DFT results

Na2O3Pt [Fddd]; GGA-PBE; longest O bond length in the first coordination shell 2.425 angstrom